Within DFT-r2SCAN, KYP4O12 (space group P21) is found to have a largest shear thickness coupling k2 of 2.4 %, a largest clamped film e31f of 0.40 C/m² and a largest harvesting figure of 2.4 GPa.
Within DFT-r2SCAN, Pr4O4(PO4)Cl (space group Pmn21) is found to have a largest shear thickness coupling k2 of 13.5 % and a largest clamped film e31f of 1.24 C/m².
Within DFT-r2SCAN, Mg2InNbN4 (space group Pmn21) is found to have a largest shear thickness coupling k2 of 9.5 %, a largest clamped film e31f of 1.21 C/m² and a largest harvesting figure of 12.3 GPa.
CuInGeSe4 (space group I-4) was studied in r2SCAN+rVV10 and r2SCAN, where its largest shear thickness coupling k2 equals 1.6 %, its largest clamped film e31f equals 0.27 C/m² and its largest harvesting figure equals 0.7 GPa.